{"formula": "SnP", "sg": "I4mm, No. 107", "xc": "DFT (r2SCAN)", "total DOS at the Fermi energy calculated with SOC [per eV per atom]": 0.24}
{"formula": "SrIrGa6", "sg": "P4/mmm", "xc": "PBEsol + SOC", "plasma frequency ω_p [eV]": 5.0, "⟨v_F²⟩^(1/2) [×10⁶ m/s]": 0.73, "N_↑(E_F) + N_↓(E_F) [per eV per atom]": 0.34, "electron–phonon coupling constant λ": 0.52, "electron–phonon transport coupling constant λ_tr": 0.52, "median phonon energy weighted by α_tr²F(ω)/ω [meV]": 12}